Simulation summary

Ba4Ti3O10 (barium titanium oxide) [I4/mmm], electron carriers
functional: r2SCAN with spin–orbit coupling
highest power factor over relaxation time (300 K): 8.0 ×10¹⁰ W/(m K² s)
highest power factor over relaxation time (600 K): 17 ×10¹⁰ W/(m K² s)
highest power factor over relaxation time (900 K): 27 ×10¹⁰ W/(m K² s)

intermetallic Zr2Rh [Cmcm]
functional: r2SCAN meta-GGA
permittivity at 633 nm (ε1): -8.0
permittivity at 633 nm (ε2): 26

Cs2MoBr2Cl4 [I4/mmm]
functional: r2SCAN+U+rVV10
formation energy: -1.6 eV per atom

Rh2BiTe (rhodium bismuth telluride) [P-6m2]
functional: r2SCAN meta-GGA
density: 11.00 g/cm³
energy above competing phases: 49 meV/atom
cohesive energy: 4.12 eV/atom
states at Fermi level: 0.60 per eV per atom